DFT results

CaP (space group P-62m) by DFT-r2SCAN → cell volume (Z = 6) 289.2 Å³, volume per atom 24.10 Å³
F6 Ge1 Li1 Na1 (space group R3, No. 146) by r2SCANh → volume of the unit cell (hexagonal axes, Z = 3) 313.5 Å³, volume per atom 11.61 Å³
Co4 Ni3 W1 (space group P-4m2, No. 115) by PET-OMat-S (machine-learned potential) → conventional cell volume (Z = 1) 90.84 Å³
Cd1 Te1 by DFT-PBE → conventional cell volume (8 atoms) 289.9 Å³
Cd5 Sr1 (space group P6/mmm, No. 191) by DFT-HSE06 → cell volume (Z = 1) 158.7 Å³
Ga1 La2 Sn2 (space group Pbam, No. 55) by DFT-r2SCAN → unit-cell volume 575.2 Å³, number of formula units Z 4
Cu2 Hg1 S1 Se2 Si1 Te1 (space group Cm, No. 8) by DFT (LDA) → unit-cell volume (16 atoms) 351.7 Å³, volume per atom 21.98 Å³
Yb (space group P63/mmc) by DFT-r2SCAN → volume of the unit cell 69.84 Å³, number of atoms in the cell 2
As3 P1 Rh4 Ta4 (space group Pm, No. 6) by DFT-HSE06 → unit cell volume 178.3 Å³, number of atoms in the cell 12
Heusler MnNi2Al by DFT-PBEsol → unit cell volume 186.3 Å³, number of atoms in the cell 16
cubic antiperovskite Ca3SnO by DFT-PBEsol → volume of the unit cell 108.8 Å³, number of atoms in the cell 5
HfV4W4 (space group Imm2) by DFT-r2SCAN → unit-cell volume (Z = 2) 275.3 Å³
Al4 La4 S1 Se1 (space group C2/m, No. 12) by DFT-r2SCAN → unit cell volume 527.7 Å³, number of atoms in the cell 20
Al2 Ca1 Zn3 (space group Cmmm, No. 65) by DFT-r2SCAN → volume of the conventional unit cell (12 atoms) 214.7 Å³
Ba1 Ca1 Nb2 O6 (space group P4/mmm, No. 123) by MACE-MPA-0 (machine-learned potential) → unit cell volume 137.1 Å³, number of formula units Z 1
Sc1 Y3 (space group P63/mmc, No. 194) by DFT-r2SCAN → cell volume V (8 atoms) 251.4 Å³, volume per atom 31.43 Å³
Cs12Fe2Mo3O18 (space group Cm) by r2SCAN+U → unit cell volume (70 atoms) 1774 Å³
B2 CsBr by DFT-r2SCAN → unit cell volume 80.86 Å³, number of atoms in the cell 2
Sr3SiCl2 (space group Immm) by PET-MAD-S 1.6 (machine-learned potential) → cell volume V (Z = 2) 377.2 Å³
C1 Pt3 Te1 (space group P-1, No. 2) by r2SCAN+rVV10 → unit cell volume (70 atoms) 1196 Å³
Ge1 La4 Si3 (space group Pmm2, No. 25) by PET-MAD-S 1.6 (machine-learned potential) → volume of the conventional unit cell 206.5 Å³, number of atoms in the cell 8, volume per atom 25.81 Å³
Hf2 K1 O6 Sc1 (space group Amm2, No. 38) by SevenNet-0 (machine-learned potential) → cell volume 280.3 Å³, number of formula units Z 2, volume per atom 14.01 Å³
Al3 Mo1 Rh1 Ru3 (space group Amm2, No. 38) by DFT-r2SCAN → unit-cell volume 218.6 Å³, number of formula units Z 2, volume per atom 13.66 Å³
H2 Li2 Rh1 (space group I4/mmm, No. 139) by DFT-r2SCAN → volume of the conventional unit cell 89.50 Å³, number of formula units Z 2, volume per atom 8.950 Å³
Cu1 Hf1 Ti1 (space group P4/nmm, No. 129) by DFT-r2SCAN → unit cell volume 100.7 Å³, number of atoms in the cell 6
F7 Ni2 (space group Imma, No. 74) by r2SCAN+U → cell volume V 435.2 Å³, number of atoms in the cell 36
O2 Ti1 (space group P21/m, No. 11) by DFT-r2SCAN → cell volume V 209.0 Å³, number of formula units Z 6
Mn2 Ni3 (space group I4/mmm, No. 139) by DFT-r2SCAN (remark: not the ground state) → unit cell volume (10 atoms) 120.1 Å³, volume per atom 12.01 Å³
HfSiC2 (space group P3m1) by AM05 → cell volume 51.70 Å³, number of atoms in the cell 4
Hf7 O32 W1 Zn16 (space group C2/m, No. 12) by DFT-r2SCAN → volume of the unit cell 1418 Å³, number of formula units Z 2
Ag7In (space group Pmmm) by DFT-r2SCAN → unit cell volume (8 atoms) 143.4 Å³
Al1 Cd1 Ga1 S4 (space group I-4, No. 82) by PET-OMAD-S (machine-learned potential) → volume of the conventional unit cell 309.5 Å³, number of atoms in the cell 14